Calculated properties

## NiTi4Hf2Sb in Pm
PBEsol results
volume of the unit cell (Z = 1): 136.7 Å³

## Gd3Te2Se2 in C2/m
r2SCAN+rVV10 results
volume of the unit cell (Z = 2): 432.5 Å³

## La2Pt4InPb3 in P-4m2
PET-MAD-S 1.6 (machine-learned potential) results
volume of the unit cell: 239.6 Å³
number of atoms in the cell: 10

## GeCO4 in Cc
PW91 results
volume of the unit cell: 300.5 Å³
number of atoms in the cell: 24

## LiInS2 in P-4m2
HSE06+D3 results
volume of the unit cell: 85.88 Å³
number of formula units Z: 1

## AuYF6 in C2/m
r2SCAN+rVV10 results
volume of the unit cell (Z = 4): 433.3 Å³

## Al3CuRuCo in I4/mmm
r2SCAN results
volume of the unit cell (Z = 4): 300.1 Å³
volume per atom: 12.51 Å³

## AgPt3Pd4 in C2/m
r2SCAN results
volume of the unit cell: 245.1 Å³
number of formula units Z: 2

## RbLi2As in R-3m
MS2 results
volume of the unit cell (hexagonal axes, 12 atoms): 304.5 Å³
volume per atom: 25.37 Å³

## ScV3O9 in C2/c
r2SCAN results
volume of the unit cell: 855.4 Å³
number of formula units Z: 4

## orthorhombic thallium monoiodide
r2SCAN+rVV10 results
volume of the unit cell (Z = 4): 308.1 Å³

## C14 Os2Ho
r2SCAN results
volume of the unit cell (12 atoms): 211.8 Å³

## Th2S3 in Pnma
MS2 results
volume of the unit cell (20 atoms): 458.4 Å³
volume per atom: 22.92 Å³

## Pt2Ti2GeSi in R3m
rev-vdW-DF2 results
volume of the unit cell (hexagonal axes, 18 atoms): 313.6 Å³

## Ag2CuAsSe4 in I-4
SCAN0 results
volume of the unit cell (16 atoms): 383.8 Å³

## TiSn2S4Se2 in P3m1
HSE06+D3 results
volume of the unit cell: 209.2 Å³
number of formula units Z: 1

## Bi2AuSm in P4/nmm
PET-OMat-S (machine-learned potential) results
volume of the unit cell (Z = 2): 217.5 Å³

## auric bromide in P2_1/c
rev-vdW-DF2 results
volume of the unit cell (Z = 4): 484.8 Å³

## Cd2Sr3P4 in C2/m
LDA results
volume of the unit cell (Z = 2): 416.9 Å³

## zincblende cadmium(II) selenide
PBE results
volume of the unit cell: 238.5 Å³
number of atoms in the cell: 8

## Pd2Pt12MoV in I4/mmm
r2SCAN results
volume of the unit cell: 480.8 Å³
number of atoms in the cell: 32

## MoNiAl2 in Fm-3m
PBEsol results
volume of the unit cell: 213.4 Å³
number of formula units Z: 4

## La3YO in Pm-3m
PBEsol results
volume of the unit cell: 132.2 Å³
number of formula units Z: 1

## AlGa2N2P in Imm2
N12 results
remark: doubtful: the cell isn't fully relaxed
volume of the unit cell: 160.8 Å³
number of formula units Z: 2

## Au4Pd in Immm
PBEsol results
volume of the unit cell: 164.6 Å³
number of formula units Z: 2

## Zr8BiTe15 in Pm
r2SCAN results
volume of the unit cell: 772.8 Å³
number of atoms in the cell: 24
volume per atom: 32.20 Å³

## orthorhombic platinum monosilicide in Pnma
AM05 results
volume of the unit cell: 118.2 Å³
number of formula units Z: 4

## RhNaGeO4 in P-6
r2SCAN results
volume of the unit cell (Z = 3): 212.1 Å³

## Ga2Hf2C in R-3m
r2SCAN results
volume of the unit cell (hexagonal axes, Z = 3): 259.9 Å³

## ZnSrOSe in Pnma
r2SCAN results
volume of the unit cell: 336.3 Å³
number of atoms in the cell: 16
volume per atom: 21.02 Å³

## Mg3ZrPd4 in P4/mmm
PBEsol results
volume of the unit cell: 128.7 Å³
number of atoms in the cell: 8

## NiSi2S5 in C2/m
r2SCAN+rVV10 results
volume of the unit cell (32 atoms): 662.1 Å³